First-principles data

[GGA-PBEsol] Ca1 Cd1 O2 (P4/mmm): unit cell volume = 52.77 Å³, number of formula units Z = 1
[r²SCAN] B4 Mg1 Mn1 (Pbam): unit cell volume = 208.6 Å³, number of formula units Z = 4
[GGA-PBEsol] Pt2Ni2AgRu3 (Amm2) (remark: doubtful: it relaxed to a cell whose proportions differ from the given one's by over 8%): volume of the unit cell (16 atoms) = 215.4 Å³
[mBEEF] ScNbW4 (F-43m): volume of the unit cell = 415.9 Å³, number of atoms in the cell = 24
[r²SCAN0] Pb5 Se6 Sr1 (C2/m): unit cell volume (Z = 2) = 707.9 Å³
[GFN1-xTB (tight binding)] silicon carbide (SiC) (P3m1): conventional cell volume = 112.9 Å³, number of atoms in the cell = 10, volume per atom = 11.29 Å³
[optB86b-vdW] Pb7GaSn (P312): unit cell volume (Z = 1) = 263.4 Å³, volume per atom = 29.27 Å³
[PBE+D3] β-disodium disulfide: volume of the unit cell = 168.8 Å³, number of atoms in the cell = 8